compound  space group  theory  n (E ∥ b, λ = 589 nm)  n (λ = 589 nm, E at 5° to a)  principal refractive index at 589 nm (axis nearly normal to the ab plane)
Na(BF4)2  C2/m  r2SCAN+rVV10 shifted to the HSE06 gap  1.32  1.38  1.93